O25P6Si5 (R-3), point defect B_Si, multiplicity 6, Wyckoff letter c, fractional position 0, 0, 0.43 by r²SCAN with HSE06 band edges (remark: further charges may be stable) -> (0/−) level relative to the valence band maximum 2.04 eV, (0/−) level's depth below the conduction band minimum 5.81 eV
C6Si4TaTi (P3m1), biaxial ε_∥ = -1.2%, (10-10) plane by GGA-PBEsol -> atomic volume 11 Å^3/atom
Cu5Ge2 (Cmcm) by r²SCAN -> imaginary dielectric function ε_2 (interband only) at 0.5 eV 139, imaginary dielectric function ε_2 (interband only) at 0.75 eV 65, imaginary dielectric function ε_2 (interband only) at 1 eV 29, imaginary dielectric function ε_2 (interband only) at 1.25 eV 15, imaginary dielectric function ε_2 (interband only) at 1.5 eV 10, imaginary dielectric function ε_2 (interband only) at 2 eV 6.9
CaO9Ti4 (P4/n), n-type carriers by r²SCAN+SOC -> Seebeck coefficient α for a doping density of 1e+18/cm³ at 600 K -686 uV/K, Seebeck coefficient α for a doping density of 1e+19/cm³ at 600 K -488 uV/K, Seebeck coefficient α for a doping density of 1e+20/cm³ at 600 K -290 uV/K, Seebeck coefficient α for a doping density of 1e+21/cm³ at 600 K -101 uV/K
AgCd2AlTe4 (I-42m), Al on Cd's site, in the growth that favours it most by r²SCAN+rVV10 with HSE06 band edges -> defect formation energy at the valence band maximum (q = +1) -0.47 eV, defect formation energy at the valence band maximum (q = 0) 1.34 eV, defect formation energy at the valence band maximum (q = -1) 3.44 eV
CGaRe2 (P63/mmc) by LDA (remark: doubtful: it includes the strain energy of another functional's geometry) -> ΔH_f 0.3 eV/atom
CaMgO4Si olivine, n-type carriers by r²SCAN+SOC -> Seebeck coefficient α for a doping density of 1e+18/cm³ at 900 K -540 uV/K, Seebeck coefficient α for a doping density of 1e+19/cm³ at 900 K -344 uV/K, Seebeck coefficient α for a doping density of 1e+20/cm³ at 900 K -161 uV/K
spinel Fe2O4Zn by HSE06 with independent particles, at long wavelengths -> long-wavelength birefringence in the independent-particle approximation with HSE06 bands 0.000, static refractive index (HSE06, independent-particle approximation) 2.06; vs experimental value: refractive index = 2.36 (franklinite, at 671 nm, approximate, Li light, natural mineral)
MgSiAsP (Cc), (001) surface, ending in half a plane of MgSi over AsP, from the bulk band edges by HSE -> surface electron affinity (EA) 3.2 eV
NiSiSr (P21/c) by r²SCAN -> Re(ε) at 633 nm 0.49, Im(ε) at 633 nm 12
Cs2KHTe2O8 (C2/m) by r²SCAN+D3(BJ)-ATM -> CBM effective mass 0.61 m0
CmHI2 (R3m) by HSE -> calculated electronic band gap 3.7 eV